crystal & symmetry & functional & result \\
\hline
Sr$_{2}$ZrTiO$_{6}$ & I4/m & PBEsol & conventional cell volume 254.7 Å³; number of formula units Z 2 \\
Au$_{3}$BiSe$_{4}$ & I$\bar{4}$2m & r2SCAN & unit-cell volume 443.2 Å³; number of atoms in the cell 16 \\
MgAgSn & P63/mmc & r2SCAN+SOC & unit cell volume (Z = 2) 127.8 Å³ \\
Mg$_{2}$Zn & R32 & revPBE & volume of the conventional unit cell (hexagonal axes, 18 atoms) 356.5 Å³; volume per atom 19.81 Å³ \\